r²SCAN predicts that Sc2Y5La in Pbam has a total magnetic moment per formula unit of 0.00 μB.
r²SCAN gives MnCoPtSn in P42/mmc a magnetic moment of 5.47 μB/formula unit.